{"formula": "Ta6HgAu", "sg": "P4/mmm", "xc": "PET-OMAD-S (machine-learned potential)", "unit cell volume [Å³]": 283.3, "number of atoms in the cell": 16}
{"formula": "Ca3Cu2O4Br2", "sg": "I4/mmm", "xc": "rVV10", "unit cell volume [Å³]": 356.8, "number of atoms in the cell": 22}
{"formula": "Li4Cd2CS2", "sg": "P4/mmm", "xc": "DFT-PBE", "volume of the unit cell (Z = 1) [Å³]": 142.7, "volume per atom [Å³]": 15.85}
{"formula": "PbSnO2", "sg": "P4mm", "xc": "PBE+D3(BJ)", "unit cell volume (4 atoms) [Å³]": 74.80}
{"formula": "Ni3V2O8", "sg": "P-1", "xc": "DFT (r2SCAN)", "volume of the unit cell [Å³]": 147.2, "number of formula units Z": 1, "volume per atom [Å³]": 11.32}
{"formula": "ScAgO", "sg": "P4/nmm", "xc": "DFT-PBEsol", "volume of the conventional unit cell [Å³]": 91.84, "number of atoms in the cell": 6}
{"formula": "CaYGa4", "sg": "I-4m2", "xc": "DFT (r2SCAN)", "unit cell volume [Å³]": 259.0, "number of atoms in the cell": 12}
{"formula": "Y5CoRh4", "sg": "P4/mmm", "xc": "DFT (r2SCAN)", "cell volume V (10 atoms) [Å³]": 198.8}